SiP2Se6 [R3] by r²SCAN + SOC => hole-band spin splitting 42 meV, conduction-electron spin splitting 0.00 meV, spin-splitting strength α in the conduction band 0.12 eV Å
MgCl₂·2H₂O [No. 12] by r²SCAN + SOC => hole-band spin splitting 0.00 meV, valence-band spin-splitting constant 0.00 eV Å, conduction-electron spin splitting 0.00 meV, spin-splitting strength α in the conduction band 0.00 eV Å
C14H12N2O8 [P-1] by r²SCAN + SOC => hole-band spin splitting 0.00 meV, valence-band spin-splitting constant 0.00 eV Å, conduction-electron spin splitting 0.00 meV, spin-splitting strength α in the conduction band 0.00 eV Å
LiCuZrSe₃ [No. 11] by r²SCAN + SOC => hole-band spin splitting 0.00 meV, valence-band spin-splitting constant 0.00 eV Å, conduction-electron spin splitting 0.00 meV, spin-splitting strength α in the conduction band 0.00 eV Å
C₁₆H₁₆N₂O₄Zn [No. 13] by r²SCAN + SOC => hole-band spin splitting 0.00 meV, valence-band spin-splitting constant 0.00 eV Å, conduction-electron spin splitting 0.00 meV, spin-splitting strength α in the conduction band 0.00 eV Å
CaVO₂(PO₄) [No. 14] by r²SCAN + SOC => hole-band spin splitting 0.00 meV, valence-band spin-splitting constant 0.00 eV Å, conduction-electron spin splitting 0.00 meV, spin-splitting strength α in the conduction band 0.00 eV Å
AlCl₃·6H₂O [No. 167] by r²SCAN + SOC => hole-band spin splitting 0.00 meV, valence-band spin-splitting constant 0.00 eV Å, conduction-electron spin splitting 0.00 meV, spin-splitting strength α in the conduction band 0.00 eV Å
Rb₂BaMgCl₆ [No. 14] by r²SCAN + SOC => hole-band spin splitting 0.00 meV, valence-band spin-splitting constant 0.00 eV Å, conduction-electron spin splitting 0.00 meV, spin-splitting strength α in the conduction band 0.00 eV Å
C₇H₅ONS [No. 4] by r²SCAN + SOC => hole-band spin splitting 0.00 meV, conduction-electron spin splitting 0.00 meV
Cs₂Cd₃Br₈ [No. 12] by r²SCAN + SOC => hole-band spin splitting 0.00 meV, valence-band spin-splitting constant 0.00 eV Å, conduction-electron spin splitting 0.00 meV, spin-splitting strength α in the conduction band 0.00 eV Å
LaYGa₂O₆ [No. 26] by r²SCAN + SOC => hole-band spin splitting 0.00 meV, conduction-electron spin splitting 0.00 meV
C₁₄H₁₂N₂O₆ [No. 14] by r²SCAN + SOC => hole-band spin splitting 0.00 meV, valence-band spin-splitting constant 0.00 eV Å, conduction-electron spin splitting 0.00 meV, spin-splitting strength α in the conduction band 0.00 eV Å
zirconium titanate [No. 14] by r²SCAN + SOC => hole-band spin splitting 0.00 meV, valence-band spin-splitting constant 0.00 eV Å, conduction-electron spin splitting 0.00 meV, spin-splitting strength α in the conduction band 0.00 eV Å
BaPdO₃ [No. 186] by r²SCAN + SOC => hole-band spin splitting 1 meV, conduction-electron spin splitting 0.00 meV
RbPbScBr6 [P-31c] by r²SCAN + SOC => hole-band spin splitting 0.00 meV, valence-band spin-splitting constant 0.00 eV Å, conduction-electron spin splitting 0.00 meV, spin-splitting strength α in the conduction band 0.00 eV Å
BaLaSb2Se6 [P21/c] by r²SCAN + SOC => hole-band spin splitting 0.00 meV, valence-band spin-splitting constant 0.00 eV Å, conduction-electron spin splitting 0.00 meV, spin-splitting strength α in the conduction band 0.00 eV Å
C₁₅H₂₁Br₃ [No. 146] by r²SCAN + SOC => hole-band spin splitting 5 meV, valence-band spin-splitting constant 0.07 eV Å, conduction-electron spin splitting 0.00 meV, spin-splitting strength α in the conduction band 0.10 eV Å
NaInBr₂ [No. 227] by r²SCAN + SOC => hole-band spin splitting 0.00 meV, valence-band spin-splitting constant 0.00 eV Å, conduction-electron spin splitting 0.00 meV, spin-splitting strength α in the conduction band 0.00 eV Å
KLa(NH₂)₄ [No. 15] by r²SCAN + SOC => hole-band spin splitting 0.00 meV, valence-band spin-splitting constant 0.00 eV Å, conduction-electron spin splitting 0.00 meV, spin-splitting strength α in the conduction band 0.00 eV Å
C₁₅H₁₃Cl₂NOS [No. 2] by r²SCAN + SOC => hole-band spin splitting 0.00 meV, valence-band spin-splitting constant 0.00 eV Å, conduction-electron spin splitting 0.00 meV, spin-splitting strength α in the conduction band 0.00 eV Å
Na₂Zn₃SnP₄ [No. 8] by r²SCAN + SOC => hole-band spin splitting 0.00 meV, conduction-electron spin splitting 0.00 meV, spin-splitting strength α in the conduction band 0.10 eV Å
C₁₀H₂₂PPt [No. 2] by r²SCAN + SOC => hole-band spin splitting 0.00 meV, valence-band spin-splitting constant 0.00 eV Å, conduction-electron spin splitting 0.00 meV, spin-splitting strength α in the conduction band 0.00 eV Å
K₃NbBr₂Cl₆ [No. 12] by r²SCAN + SOC => hole-band spin splitting 0.00 meV, valence-band spin-splitting constant 0.00 eV Å, conduction-electron spin splitting 0.00 meV, spin-splitting strength α in the conduction band 0.00 eV Å
Ge₂ClF₄ [No. 1] by r²SCAN + SOC => hole-band spin splitting 3 meV, conduction-electron spin splitting 7 meV, spin-splitting strength α in the conduction band 0.11 eV Å
cadmium thiogermanate [No. 9] by r²SCAN + SOC => hole-band spin splitting 0.00 meV, conduction-electron spin splitting 0.00 meV
AgHgSBr [No. 51] by r²SCAN + SOC => hole-band spin splitting 0.00 meV, valence-band spin-splitting constant 0.00 eV Å, conduction-electron spin splitting 0.00 meV, spin-splitting strength α in the conduction band 0.00 eV Å
scheelite-type NaLaMo₂O₈ [No. 82] by r²SCAN + SOC => hole-band spin splitting 0.00 meV, conduction-electron spin splitting 0.00 meV
Tl₃Hg₂Cl₇ [No. 139] by r²SCAN + SOC => hole-band spin splitting 0.00 meV, valence-band spin-splitting constant 0.00 eV Å, conduction-electron spin splitting 0.00 meV, spin-splitting strength α in the conduction band 0.00 eV Å
lithium thioantimonite [No. 33] by r²SCAN + SOC => hole-band spin splitting 0.00 meV, conduction-electron spin splitting 3 meV
C₆H₆N₂O₄ [No. 7] by r²SCAN + SOC => hole-band spin splitting 1 meV, conduction-electron spin splitting 0.00 meV
Cs₃TlBr₄ [No. 13] by r²SCAN + SOC => hole-band spin splitting 0.00 meV, valence-band spin-splitting constant 0.00 eV Å, conduction-electron spin splitting 0.00 meV, spin-splitting strength α in the conduction band 0.00 eV Å
KPaO₂Se [No. 99] by r²SCAN + SOC => hole-band spin splitting 0.00 meV, conduction-electron spin splitting 0.00 meV